Calculated properties

BaLu2O4 (Pnma) by Boltzmann equation in r2SCAN -> coherence fraction κC/(κP + κC) at room temperature from r2SCAN BTE calculations 6.00 %, max/min LTC anisotropy at room temperature (DFT-r2SCAN + BTE) 2.34, smallest eigenvalue of the κL tensor at room temperature (r2SCAN-BTE) 4.68 W m-1 K-1, mean relative phonon linewidth at room temperature (BTE, r2SCAN) 2.10 %, average lattice thermal conductivity at room temperature (r2SCAN) 6.97 W m-1 K-1